crystal, space group, theory, volume of the unit cell [Å³], number of atoms in the cell
In5Se5Br3, P3m1, r2SCAN+rVV10, 381.8, 13